Simulation summary

r2SCAN+rVV10 gives F8InTa (P-3c1) a formation energy of -3.23 eV per atom.
HSE06 gives La2S5Zr (Pnma) a formation energy of -2.23 eV per atom.
PET-OMAD-S (machine-learned potential) predicts that ordered Mo0.625W0.375 (P4/mmm) has a formation energy of 0.00 eV per atom.
r²SCAN gives LaMnS3 (Pnma) a formation energy of -1.70 eV per atom.
RPA@r2SCAN gives LiMg2Zr (P4/mmm) (remark: doubtful: it includes the strain energy of another functional's geometry) a formation energy of 0.02 eV per atom.
WC predicts that Cu6Ge2S (P-62m) (remark: doubtful: it relaxed to a cell whose proportions differ from the given one's by over 8%) has a formation energy of 0.07 eV per atom.
r2SCAN+rVV10 gives ordered MoTe1.5Se0.5 (Pm) a formation energy of -0.39 eV per atom.
r²SCAN gives AgCu2HfLiS2Te2 (Cmm2) a formation energy of -0.74 eV per atom.
optPBE-vdW predicts that OTi3 (Cmmm) has a formation energy of -1.51 eV per atom.
r²SCAN predicts that BaCoO2 (P3121) has a formation energy of -2.00 eV per atom.
r²SCAN gives BaP3Pd5 (Cmcm) a formation energy of -0.74 eV per atom.
r²SCAN gives HgKRbSb (P63mc) a formation energy of -0.36 eV per atom.